Computed values

With DFT-PBE, we obtain for GdRu$_{4}$Si$_{3}$B [P4/nmm] a volume of the unit cell (Z = 2) of 252.7 Å³ and a volume per atom of 14.04 Å³.
Calculations on LaAlH$_{6}$ [R-3m] with PET-OMat-S (machine-learned potential) yield a volume of the unit cell (hexagonal axes, Z = 3) of 224.7 Å³.
With DFT-r2SCAN, we obtain for La$_{2}$CuAg [R3m] a volume of the unit cell (hexagonal axes) of 353.5 Å³ and a number of formula units Z of 3.
With PBEsol+D3(BJ), we obtain for fluorite-type SrCl2 [Fm-3m] a volume of the unit cell (12 atoms) of 319.5 Å³.
Calculations on SrAu$_{3}$Ga$_{2}$ [P6/mmm] with DFT-PBEsol yield a volume of the unit cell (6 atoms) of 121.0 Å³.
Calculations on Sr$_{2}$FeGaO$_{5}$ [Ima2] with DFT-PBEsol yield a volume of the unit cell (36 atoms) of 466.2 Å³.
With WC, we obtain for delafossite AgAlO2 [R-3m] a volume of the unit cell (hexagonal axes, 12 atoms) of 133.2 Å³ and a volume per atom of 11.10 Å³.
Calculations on Pt2ZnGe3 [Pn-3m] with DFT-PBEsol yield a volume of the unit cell (Z = 2) of 209.6 Å³ and a volume per atom of 17.47 Å³.
With DFT-r2SCAN, we obtain for PdTl [P63/mmc] a volume of the unit cell of 86.60 Å³, a number of atoms in the cell of 4 and a volume per atom of 21.65 Å³.
With SevenNet-0 (machine-learned potential), we obtain for CdCr$_{2}$VO$_{6}$ [R3] a volume of the unit cell (hexagonal axes) of 330.5 Å³ and a number of formula units Z of 3.
With HISS, we obtain for CoCu2 [P-3m1] a volume of the unit cell (Z = 1) of 37.14 Å³ and a volume per atom of 12.38 Å³.
With DFT-r2SCAN, we obtain for GaAlP$_{2}$ [P2/m] a volume of the unit cell of 165.8 Å³, a number of formula units Z of 2 and a volume per atom of 20.73 Å³.
With PET-OMat-S (machine-learned potential), we obtain for CsIO3 [Pmn21] a volume of the unit cell (10 atoms) of 219.2 Å³.
Calculations on RbK3I4 [Pm-3m] with DFT-PBEsol yield a volume of the unit cell (8 atoms) of 357.4 Å³.
Calculations on BaTeSe [Imm2] with PET-MAD-S 1.6 (machine-learned potential) yield a volume of the unit cell of 432.9 Å³ and a number of formula units Z of 4.
Calculations on Hf4Al2Si3Ge [Cm] with PET-OMAD-S (machine-learned potential) yield a volume of the unit cell of 333.3 Å³ and a number of formula units Z of 2.
Calculations on AuGaSeTe [P3m1] with PBE+D3(BJ) yield a volume of the unit cell (Z = 4) of 431.6 Å³.
With PET-OMAD-S (machine-learned potential), we obtain for Cu$_{3}$VS$_{3}$Te [R3m] a volume of the unit cell (hexagonal axes) of 480.9 Å³ and a number of formula units Z of 3.
Calculations on Sc$_{2}$InGaN$_{4}$ [Pmm2] with PW91 yield a volume of the unit cell of 91.72 Å³ and a number of formula units Z of 1.
With DFT-HSE06, we obtain for Na4Sr2SiAs4 [Cc] a volume of the unit cell (Z = 4) of 1173 Å³.
With r2SCAN+D3(BJ), we obtain for 2H-WSSe a volume of the unit cell of 115.0 Å³, a number of formula units Z of 2 and a volume per atom of 19.16 Å³.
Calculations on TlDyCl$_{4}$ [C2/c] with r2SCAN+rVV10 yield a volume of the unit cell (24 atoms) of 770.2 Å³.
With DFT-PBEsol, we obtain for In$_{2}$Ga$_{2}$AlAs$_{5}$ [R3m] a volume of the unit cell (hexagonal axes) of 745.9 Å³, a number of atoms in the cell of 30 and a volume per atom of 24.86 Å³.
With r2SCAN+rVV10, we obtain for Li3Ti8Co8NiSn3Sb5 [R3m] a volume of the unit cell (hexagonal axes) of 1258 Å³, a number of formula units Z of 3 and a volume per atom of 14.98 Å³.
Calculations on ZnAl$_{3}$TiN$_{5}$ [R3m] with DFT-HSE06 yield a volume of the unit cell (hexagonal axes) of 306.3 Å³, a number of formula units Z of 3 and a volume per atom of 10.21 Å³.
With DFT-PBEsol, we obtain for Sr$_{3}$STe$_{2}$ [P-3m1] a volume of the unit cell of 195.4 Å³, a number of formula units Z of 1 and a volume per atom of 32.57 Å³.
Calculations on Rb$_{2}$PtAs$_{2}$ [Cmcm] with r2SCAN+rVV10 yield a volume of the unit cell (Z = 4) of 597.8 Å³.
With MACE-MPA-0 (machine-learned potential), we obtain for W$_{2}$RuAl$_{5}$ [P4/mmm] a volume of the unit cell of 118.4 Å³ and a number of formula units Z of 1.
Calculations on Zr$_{12}$SnTa$_{2}$W$_{2}$O$_{36}$ [C2] with DFT-r2SCAN yield a volume of the unit cell of 1325 Å³, a number of atoms in the cell of 106 and a volume per atom of 12.50 Å³.
Calculations on Ti4Pt4Si3Ge [P-43m] with mBEEF yield a volume of the unit cell (12 atoms) of 199.8 Å³.
Calculations on LiOH·2H2O [Pm] with r2SCAN+D4 yield a volume of the unit cell of 71.10 Å³, a number of formula units Z of 1 and a volume per atom of 7.900 Å³.
With DFT-PBEsol, we obtain for TaTiSi$_{2}$ [R-3m] a volume of the unit cell (hexagonal axes, Z = 3) of 195.2 Å³ and a volume per atom of 16.26 Å³.